Simulation summary

We ran r²SCAN+U on yavapaiite-type BaGe(PO4)2 [C2/m] and found that its magnetic moment per formula unit is 0.00 μB.